DFT results

compound, space group, system, theory, remark, result
FeLa3C3, Cmcm, -, r2SCAN, -, plasma frequency 1.66 eV; rms Fermi velocity 2.55 ×10⁵ m/s; resistivity times mean free path 50.7 ×10⁻¹⁶ Ω m²; lowest plasma frequency 1.36 eV; highest plasma frequency 2.07 eV; resistivity times mean free path along best axis 34.8 ×10⁻¹⁶ Ω m²
ScSe5, Cmcm, "sheet, 2 layers", rVV10, doubtful, density of states within about 0.2 eV of the Fermi level 0.384 states/eV per atom
PuTlRb2Se4, P2/m, -, r2SCAN+rVV10, -, "sizes of spin moments (with spin-orbit coupling, Pu) 4.28 μB; net spin moment (with spin-orbit coupling) 4.44 μB per formula unit"
Au2Pt, C2/m, uniaxial [100] strain of +2.4%, CHGNet 0.3.0 (machine-learned potential), -, lowest optical phonon at the zone centre (negative if imaginary) 43.71 cm⁻¹